{"formula": "Zn2CuFe", "sg": "R-3m", "xc": "r²SCAN", "energy above hull (E_hull) [meV per atom]": 83, "energy of cohesion [eV per atom]": 2.88, "DOS at EF [per eV per atom]": 0.39, "γ_band [mJ/(mol K²)]": 3.64, "ρ_calc [g cm⁻³]": 8.22}
{"formula": "Sn3AlPd4Sr2", "sg": "P-4m2", "xc": "r²SCAN", "energy above hull (E_hull) [meV per atom]": 55, "energy of cohesion [eV per atom]": 4.08, "DOS at EF [per eV per atom]": 0.53, "γ_band [mJ/(mol K²)]": 12.5, "ρ_calc [g cm⁻³]": 7.27, "formation energy E_f calculated with spin–orbit coupling (SOC) [eV per atom]": -0.743}
{"formula": "BiIn4P3", "sg": "P-43m", "xc": "GGA-PBEsol", "average linear thermal expansion coefficient at 300 K [ppm/K]": 4.912, "average Grüneisen parameter at 300 K": 0.598, "constant-pressure heat capacity at 300 K [J/(mol K)]": 186.56, "entropy at 298.15 K [J/(mol K)]": 298.00}
{"formula": "CoAl3", "sg": "Immm", "xc": "PBEsol+DMFT", "γel [mJ/(mol K²)]": 3.748}
{"formula": "SnSc", "sg": "Cmcm", "xc": "r²SCAN", "energy above hull (E_hull) [meV per atom]": 35, "energy of cohesion [eV per atom]": 4.30, "DOS at EF [per eV per atom]": 0.57, "γ_band [mJ/(mol K²)]": 2.68, "ρ_calc [g cm⁻³]": 5.72, "formation energy E_f calculated with spin–orbit coupling (SOC) [eV per atom]": -0.662}
{"formula": "La12Si6Bi", "sg": "Im-3", "xc": "r²SCAN", "energy above hull (E_hull) [meV per atom]": 65, "energy of cohesion [eV per atom]": 4.73, "DOS at EF [per eV per atom]": 0.85, "γ_band [mJ/(mol K²)]": 38.2, "ρ_calc [g cm⁻³]": 5.82, "formation energy E_f calculated with spin–orbit coupling (SOC) [eV per atom]": -0.651}
{"formula": "Rh2CaGe2", "sg": "I4/mmm", "xc": "r²SCAN", "constant-volume heat capacity at 50 K [J/(mol K)]": 29.0, "constant-volume heat capacity at 100 K [J/(mol K)]": 75.0, "constant-volume heat capacity at 200 K [J/(mol K)]": 108.0, "constant-volume heat capacity at 298 K [J/(mol K)]": 116.5, "constant-volume heat capacity at 600 K [J/(mol K)]": 122.5, "constant-volume heat capacity at 1000 K [J/(mol K)]": 124.0}
{"formula": "AgPd2Y5", "sg": "I4/mcm", "xc": "r²SCAN", "energy above hull (E_hull) [meV per atom]": 20, "energy of cohesion [eV per atom]": 4.49, "DOS at EF [per eV per atom]": 0.90, "γ_band [mJ/(mol K²)]": 17.04, "ρ_calc [g cm⁻³]": 6.25}
{"formula": "Ruddlesden–Popper Zr2Ba3O7", "xc": "r²SCAN, quasi-harmonic to first order, at constant pressure, with the electrons' part, if any", "r2SCAN-calculated heat capacity Cp at 300 K [J/(mol K)]": 258}
{"formula": "ScTiPt2", "sg": "P21/m", "xc": "PET-MAD, harmonic, on a structure that the potential relaxed and DFT didn't", "upper-to-lower edge frequency ratio of the lowest phonon band gap (machine-learning potential, 1 if no gap)": 1.09, "EZP (ML potential) [meV per atom]": 28.6, "S_vib (298 K, MLIP) [J/(mol K)]": 144.0}
{"formula": "KH3F4", "sg": "R-3c", "xc": "r²SCAN", "phonon entropy Sph(50 K) [J/(mol K)]": 25.6, "phonon entropy Sph(100 K) [J/(mol K)]": 71.2, "phonon entropy Sph(200 K) [J/(mol K)]": 138.4, "phonon entropy Sph(298 K) [J/(mol K)]": 185.6, "phonon entropy Sph(600 K) [J/(mol K)]": 284.8, "phonon entropy Sph(1000 K) [J/(mol K)]": 368.8}
{"formula": "L21 InTiPd2", "case": "double counting: fixed, bands: r2scan, kelvin: 600", "xc": "r²SCAN+DMFT at 600 K with a fixed double counting", "minimum of the magnetic-ion character at the VBM and at the CBM (DMFT, 0 if gapless or if the gap is set by a wide band) [%]": 0.00, "electronic heat capacity coefficient by DMFT [mJ/(mol K²)]": 9.2}
{"formula": "CoZr2As2", "sg": "P63/mmc", "xc": "PBEsol+DMFT", "γel [mJ/(mol K²)]": 20.230}
{"formula": "NiCo4", "sg": "Immm", "xc": "PBEsol+DMFT", "γel [mJ/(mol K²)]": 67.15}
{"formula": "Cu2NaRbF6", "sg": "P4/mmm", "xc": "r²SCAN", "energy above hull (E_hull) [meV per atom]": 57, "energy of cohesion [eV per atom]": 3.78, "DOS at EF [per eV per atom]": 0.19, "γ_band [mJ/(mol K²)]": 4.5, "ρ_calc [g cm⁻³]": 4.53}
{"formula": "Cr3WHf2", "sg": "R-3m", "xc": "r²SCAN", "energy above hull (E_hull) [meV per atom]": 85, "energy of cohesion [eV per atom]": 5.15, "DOS at EF [per eV per atom]": 0.43, "γ_band [mJ/(mol K²)]": 6.12, "ρ_calc [g cm⁻³]": 12.27, "formation energy E_f calculated with spin–orbit coupling (SOC) [eV per atom]": 0.042}
{"formula": "amorphous Ge28S43Te22Se7", "xc": "r²SCAN+rVV10", "remark": "a learned potential made the glass", "phonon entropy Sph (T = 300 K) [k_B per atom]": 4.34, "zero-point energy [meV per atom]": 35.1}
{"formula": "CuNi3", "sg": "C2/m", "xc": "PBEsol+DMFT", "γel [mJ/(mol K²)]": 56.56}
{"formula": "Ag2SiTe3", "sg": "Cmc21", "xc": "r²SCAN+rVV10", "constant-volume heat capacity at 50 K [J/(mol K)]": 73.8, "constant-volume heat capacity at 100 K [J/(mol K)]": 111.0, "constant-volume heat capacity at 200 K [J/(mol K)]": 135.0, "constant-volume heat capacity at 298 K [J/(mol K)]": 142.2, "constant-volume heat capacity at 600 K [J/(mol K)]": 147.6, "constant-volume heat capacity at 1000 K [J/(mol K)]": 148.8}
{"formula": "Al8Rh2Mn", "sg": "Immm", "xc": "r²SCAN", "energy above hull (E_hull) [meV per atom]": 25, "energy of cohesion [eV per atom]": 4.46, "DOS at EF [per eV per atom]": 0.20, "γ_band [mJ/(mol K²)]": 5.3, "ρ_calc [g cm⁻³]": 4.88}
{"formula": "IrRh3", "sg": "P63/mmc", "xc": "PBEsol+DMFT", "γel [mJ/(mol K²)]": 16.120}
{"formula": "BaPtBiAs", "sg": "Cmcm", "xc": "r²SCAN+rVV10", "energy above hull (E_hull) [meV per atom]": 39, "energy of cohesion [eV per atom]": 4.34, "DOS at EF [per eV per atom]": 0.38, "γ_band [mJ/(mol K²)]": 3.56, "ρ_calc [g cm⁻³]": 9.65, "formation energy E_f calculated with spin–orbit coupling (SOC) [eV per atom]": -0.814}
{"formula": "MgLaCo2P2", "sg": "P-3m1", "xc": "PBEsol+DMFT", "γel [mJ/(mol K²)]": 10.158}
{"formula": "anti-Ruddlesden–Popper Ca4As2O", "sg": "I4/mmm", "xc": "r²SCAN", "phonon entropy Sph(50 K) [J/(mol K)]": 20.3, "phonon entropy Sph(100 K) [J/(mol K)]": 73.5, "phonon entropy Sph(200 K) [J/(mol K)]": 161.7, "phonon entropy Sph(298 K) [J/(mol K)]": 223.3, "phonon entropy Sph(600 K) [J/(mol K)]": 340.2, "phonon entropy Sph(1000 K) [J/(mol K)]": 427.7}
{"formula": "Sc5SiSe5", "sg": "C2/m", "xc": "r²SCAN", "energy above hull (E_hull) [meV per atom]": 1, "energy of cohesion [eV per atom]": 5.16, "DOS at EF [per eV per atom]": 0.23, "γ_band [mJ/(mol K²)]": 5.9, "ρ_calc [g cm⁻³]": 4.44}
{"formula": "ZrGe3", "sg": "Cmcm", "xc": "r²SCAN", "energy above hull (E_hull) [meV per atom]": 99, "energy of cohesion [eV per atom]": 4.70, "DOS at EF [per eV per atom]": 0.24, "γ_band [mJ/(mol K²)]": 2.24, "ρ_calc [g cm⁻³]": 6.99}
{"formula": "PdCo2Si2", "sg": "P4/mbm", "xc": "PBEsol+DMFT", "γel [mJ/(mol K²)]": 8.530}
{"formula": "In9Ir4Tm11", "sg": "Cmmm", "xc": "ab initio molecular dynamics (r²SCAN, at a learned potential's melting point)", "AIMD enthalpy change on melting [kJ/mol]": 499, "volume change on melting [%]": 7.4, "volume of the solid at the calculated melting point from ab initio molecular dynamics [Å^3/atom]": 24.50, "melt density from ab initio molecular dynamics at the calculated melting temperature [g cm⁻³]": 9.62, "liquid-phase diffusion constant ⟨D⟩ averaged over all atoms at the computed melting point, from DFT-MD [10⁻⁵ cm²/s]": 0.7, "AIMD density of states at the Fermi level of the liquid at the calculated melting point [per eV and atom]": 0.62}
{"formula": "Ba6Au5Bi", "sg": "Immm", "xc": "r²SCAN", "energy above hull (E_hull) [meV per atom]": 56, "energy of cohesion [eV per atom]": 3.46, "DOS at EF [per eV per atom]": 0.73, "γ_band [mJ/(mol K²)]": 20.8, "ρ_calc [g cm⁻³]": 8.39, "formation energy E_f calculated with spin–orbit coupling (SOC) [eV per atom]": -0.809}
{"formula": "AgPtLaCa", "sg": "Amm2", "xc": "r²SCAN", "energy above hull (E_hull) [meV per atom]": 40, "energy of cohesion [eV per atom]": 4.39, "DOS at EF [per eV per atom]": 0.67, "γ_band [mJ/(mol K²)]": 6.32, "ρ_calc [g cm⁻³]": 7.77, "formation energy E_f calculated with spin–orbit coupling (SOC) [eV per atom]": -0.728}
{"formula": "AlTi5Sb2", "sg": "I4/mcm", "xc": "r²SCAN", "constant-volume heat capacity at 50 K [J/(mol K)]": 38.4, "constant-volume heat capacity at 100 K [J/(mol K)]": 104.8, "constant-volume heat capacity at 200 K [J/(mol K)]": 164.0, "constant-volume heat capacity at 298 K [J/(mol K)]": 182.4, "constant-volume heat capacity at 600 K [J/(mol K)]": 195.2, "constant-volume heat capacity at 1000 K [J/(mol K)]": 197.6}
{"formula": "Ho5Ir2O12", "sg": "C2/m", "xc": "r²SCAN", "energy above hull (E_hull) [meV per atom]": 13, "DOS at EF [per eV per atom]": 0.24, "γ_band [mJ/(mol K²)]": 10.8, "ρ_calc [g cm⁻³]": 9.43, "total magnetization excluding 4f moments [μB per formula unit]": 3, "formation energy E_f calculated with spin–orbit coupling (SOC) [eV per atom]": -2.923}